Calculated properties

r2SCAN predicts that a neutral tin monovacancy in Sn2ZnPtBa in P4/nmm, tetragonal (Wyckoff 2c, x = 0.25, y = 0.25, z = 0.86, tin-rich) (remark: ends as Zn on Sn's site beside a vacancy of Zn) has an E_f (unrelaxed) of 2.41 eV and a change in net magnetic moment of 0.0 μB.
r2SCAN predicts that a neutral sulfur monovacancy in Sc5Sb3S in P6_3/mcm, hexagonal (S-rich limit) has an E_f (unrelaxed) of 3.67 eV and a change in net magnetic moment of 0.0 μB.
r2SCAN gives a neutral O vacancy in Gd2Zn(SO4)2(TeO3)2 in P-1 (site 2i at 0.13 0.77 0.93, O-rich) an E_f (unrelaxed) of 3.27 eV and a change in net magnetic moment of 0.0 μB.
r2SCAN predicts that a neutral cadmium monovacancy in ordered Mg0.5Cd0.5GeP2 in I-4, tetragonal (Cd-rich limit) has an E_f (unrelaxed) of 3.73 eV.
r2SCAN gives a neutral Sb vacancy in PdSbSe in P213 (Sb-rich) an E_f (unrelaxed) of 2.03 eV and a change in net magnetic moment of 0.0 μB.
r2SCAN gives a neutral copper monovacancy in Cu3Mn in Pm-3m, cubic (Cu-rich limit) an E_f (unrelaxed) of 1.18 eV and a change in net magnetic moment of 0.4 μB.
r2SCAN predicts that a neutral oxygen monovacancy in hexagonal perovskite Nb4Ba5O15 (Wyckoff position 6i (0.16, 0.84, 0.39), O-rich limit) has an E_f (unrelaxed) of 6.44 eV and a change in net magnetic moment of 0.0 μB.
r2SCAN gives a neutral Pd vacancy in Ba8RhPd5 in I-4 (site 8g at 0.12 0.25 0.62, Pd-rich) an E_f (unrelaxed) of 1.01 eV and a change in net magnetic moment of 0.0 μB.